DFT results

SrMgCu2Si2 (P-3m1), point defect Sn_Mg, 1 out of 4 by BLYP => DOS near E_F (about ±0.4 eV) 0.420 states/eV per atom
TaRu5 (Amm2) by PBEsol => DOS near E_F (about ±0.4 eV) 0.965 states/eV per atom
Ta9Re2Si16 (P1), pair in the far arrangement by vdW-DF2 => DOS near E_F (about ±0.4 eV) 0.392 states/eV per atom
Hf2Ta2AlC3 (P63/mmc), point defect Zr_Hf, 6.25% Zr doping by r2SCAN+SOC => DOS near E_F (about ±0.4 eV) 0.243 states/eV per atom